{"formula": "HfZr5C6", "sg": "P6/mmm, #191", "xc": "HISS+SOC", "unit cell volume [Å³]": 159.3, "number of formula units Z": 1}
{"formula": "SiSeS", "sg": "I212121, #24", "xc": "r2SCAN", "unit-cell volume [Å³]": 292.4, "number of atoms in the cell": 12}